Simulation summary

r²SCAN run on tetragonal vanadyl molybdate [I4mm] finished: conventional cell volume = 229.0 Å³, number of atoms in the cell = 14
HSE run on SrMg2Sb2O8 [R-3] finished: conventional cell volume (hexagonal axes, 39 atoms) = 531.3 Å³, volume per atom = 13.62 Å³
r²SCAN run on Ni2AsTe [P-6m2] finished: conventional cell volume (Z = 1) = 64.76 Å³
GGA-PBE run on simple cubic antimony finished: conventional cell volume (1 atom) = 30.13 Å³, volume per atom = 30.13 Å³